DFT results

1. MgCdSe2 in I-42d: r²SCAN+rVV10 rms atomic displacement of magnesium per Cartesian direction at 298 K 0.127 Å, rms atomic displacement of cadmium per Cartesian direction at 298 K 0.138 Å, rms atomic displacement of selenium per Cartesian direction at 298 K 0.120 Å
2. NaTmS2 in R-3m, rhombohedral: r2SCAN meta-GGA rms atomic displacement of sodium per Cartesian direction at 298 K 0.127 Å, rms atomic displacement of thulium per Cartesian direction at 298 K 0.083 Å, rms atomic displacement of sulfur per Cartesian direction at 298 K 0.087 Å
3. Tb2NiMnO6 in P21/c, monoclinic: r²SCAN+U rms atomic displacement of terbium per Cartesian direction at 298 K 0.064 Å, rms atomic displacement of nickel per Cartesian direction at 298 K 0.060 Å, rms atomic displacement of manganese per Cartesian direction at 298 K 0.053 Å, rms atomic displacement of oxygen per Cartesian direction at 298 K 0.072 Å
4. Mn2VO5 in C2/c, monoclinic: r²SCAN+U rms atomic displacement of manganese per Cartesian direction at 298 K 0.083 Å, rms atomic displacement of vanadium per Cartesian direction at 298 K 0.068 Å, rms atomic displacement of oxygen per Cartesian direction at 298 K 0.098 Å
5. BaP10 in Cmc21, orthorhombic: r2SCAN meta-GGA rms atomic displacement of barium per Cartesian direction at 298 K 0.140 Å, rms atomic displacement of phosphorus per Cartesian direction at 298 K 0.109 Å
6. La4N2S3 in Pnnm: r2SCAN meta-GGA rms atomic displacement of lanthanum per Cartesian direction at 298 K 0.083 Å, rms atomic displacement of nitrogen per Cartesian direction at 298 K 0.092 Å, rms atomic displacement of sulfur per Cartesian direction at 298 K 0.104 Å
7. BaMn2AsP in I4mm, tetragonal: r2SCAN meta-GGA rms atomic displacement of barium per Cartesian direction at 298 K 0.111 Å, rms atomic displacement of manganese per Cartesian direction at 298 K 0.091 Å, rms atomic displacement of arsenic per Cartesian direction at 298 K 0.090 Å, rms atomic displacement of phosphorus per Cartesian direction at 298 K 0.091 Å
8. BaCu2Te2 in Pnma, orthorhombic: r²SCAN+rVV10 rms atomic displacement of barium per Cartesian direction at 298 K 0.107 Å, rms atomic displacement of copper per Cartesian direction at 298 K 0.140 Å, rms atomic displacement of tellurium per Cartesian direction at 298 K 0.102 Å
9. IrPTe in P21/c, monoclinic: r2SCAN meta-GGA rms atomic displacement of iridium per Cartesian direction at 298 K 0.052 Å, rms atomic displacement of phosphorus per Cartesian direction at 298 K 0.059 Å, rms atomic displacement of tellurium per Cartesian direction at 298 K 0.057 Å
10. K2PbO3 in Cmc21: r2SCAN meta-GGA rms atomic displacement of potassium per Cartesian direction at 298 K 0.136 Å, rms atomic displacement of lead per Cartesian direction at 298 K 0.098 Å, rms atomic displacement of oxygen per Cartesian direction at 298 K 0.131 Å
11. BiCuOS in P4/nmm: r2SCAN meta-GGA rms atomic displacement of bismuth per Cartesian direction at 298 K 0.094 Å, rms atomic displacement of copper per Cartesian direction at 298 K 0.142 Å, rms atomic displacement of oxygen per Cartesian direction at 298 K 0.087 Å, rms atomic displacement of sulfur per Cartesian direction at 298 K 0.100 Å
12. SrCr4Se8 in R-3m: r²SCAN+rVV10 rms atomic displacement of strontium per Cartesian direction at 298 K 0.128 Å, rms atomic displacement of chromium per Cartesian direction at 298 K 0.108 Å, rms atomic displacement of selenium per Cartesian direction at 298 K 0.107 Å
13. La2ZnO4 in Pnma: r2SCAN meta-GGA rms atomic displacement of lanthanum per Cartesian direction at 298 K 0.076 Å, rms atomic displacement of zinc per Cartesian direction at 298 K 0.096 Å, rms atomic displacement of oxygen per Cartesian direction at 298 K 0.095 Å
14. Ca2MgSbO6 in P21/c, monoclinic: r2SCAN meta-GGA rms atomic displacement of calcium per Cartesian direction at 298 K 0.090 Å, rms atomic displacement of magnesium per Cartesian direction at 298 K 0.077 Å, rms atomic displacement of antimony per Cartesian direction at 298 K 0.067 Å, rms atomic displacement of oxygen per Cartesian direction at 298 K 0.092 Å
15. YAg2F5 in Pnma, orthorhombic: r2SCAN meta-GGA rms atomic displacement of silver per Cartesian direction at 298 K 0.133 Å, rms atomic displacement of yttrium per Cartesian direction at 298 K 0.105 Å, rms atomic displacement of fluorine per Cartesian direction at 298 K 0.140 Å
16. Co2Al9 in P21/c, monoclinic: r2SCAN meta-GGA rms atomic displacement of cobalt per Cartesian direction at 298 K 0.061 Å, rms atomic displacement of aluminum per Cartesian direction at 298 K 0.084 Å
17. NiGa2S4 in P-3m1: r²SCAN+rVV10 rms atomic displacement of nickel per Cartesian direction at 298 K 0.094 Å, rms atomic displacement of gallium per Cartesian direction at 298 K 0.096 Å, rms atomic displacement of sulfur per Cartesian direction at 298 K 0.093 Å
18. SiNF in Pmn21, orthorhombic: r²SCAN+rVV10 rms atomic displacement of silicon per Cartesian direction at 298 K 0.074 Å, rms atomic displacement of nitrogen per Cartesian direction at 298 K 0.082 Å, rms atomic displacement of fluorine per Cartesian direction at 298 K 0.111 Å
19. CdMn3Br8 in R-3m, rhombohedral: r²SCAN+U+rVV10 rms atomic displacement of cadmium per Cartesian direction at 298 K 0.144 Å, rms atomic displacement of manganese per Cartesian direction at 298 K 0.139 Å, rms atomic displacement of bromine per Cartesian direction at 298 K 0.133 Å
20. NdMnO3 in Pnma: r²SCAN+U rms atomic displacement of neodymium per Cartesian direction at 298 K 0.069 Å, rms atomic displacement of manganese per Cartesian direction at 298 K 0.064 Å, rms atomic displacement of oxygen per Cartesian direction at 298 K 0.079 Å
21. zircon-type EuCrO4: r2SCAN meta-GGA rms atomic displacement of europium per Cartesian direction at 298 K 0.083 Å, rms atomic displacement of chromium per Cartesian direction at 298 K 0.077 Å, rms atomic displacement of oxygen per Cartesian direction at 298 K 0.109 Å
22. Ba2YS3 in C2/m: r²SCAN+rVV10 rms atomic displacement of barium per Cartesian direction at 298 K 0.094 Å, rms atomic displacement of yttrium per Cartesian direction at 298 K 0.090 Å, rms atomic displacement of sulfur per Cartesian direction at 298 K 0.093 Å
23. Laves phase KBi2: r²SCAN+rVV10 rms atomic displacement of potassium per Cartesian direction at 298 K 0.168 Å, rms atomic displacement of bismuth per Cartesian direction at 298 K 0.131 Å
24. La2ZnCoO6 in R-3, rhombohedral: r²SCAN+U rms atomic displacement of lanthanum per Cartesian direction at 298 K 0.074 Å, rms atomic displacement of zinc per Cartesian direction at 298 K 0.068 Å, rms atomic displacement of cobalt per Cartesian direction at 298 K 0.055 Å, rms atomic displacement of oxygen per Cartesian direction at 298 K 0.093 Å